C54-titanium disilicide | r²SCAN | a-axis resistivity at 300 K 10 μΩ·cm | b-axis resistivity at 300 K 12 μΩ·cm | ρ (I ∥ c) at 300 K 12 μΩ·cm; vs measured: resistivity = 17 μΩ cm, resistivity = 16.9 μΩ cm (orthorhombic)
PdPt2Sn4 (space group R-3m) | PBEsol + SOC | a-axis resistivity at 300 K 9.9 μΩ·cm | ρ (I ∥ c) at 300 K 28 μΩ·cm